{"compound": "quadruple perovskite MnBi₂Cs₄Cl₁₂", "method": "r2SCAN+U+rVV10", "cesium phonon band centre [cm^-1]": 48, "bismuth phonon band centre [cm^-1]": 91, "manganese phonon band centre [cm^-1]": 159, "chlorine phonon band centre [cm^-1]": 134}
{"compound": "PtS₂", "space_group": "P6₃mc", "method": "r2SCAN+rVV10", "platinum phonon band centre [cm^-1]": 156, "sulfur phonon band centre [cm^-1]": 302}